DFT results

crystal & space group & theory & result \\
\hline
Au4Zn & R-3m & r²SCAN & unit-cell volume (hexagonal axes, Z = 3) 253.5 Å³ \\
rhombohedral Au3Pt2 & R-3m, #166 & r²SCAN & unit cell volume (hexagonal axes) 248.2 Å³; number of atoms in the cell 15 \\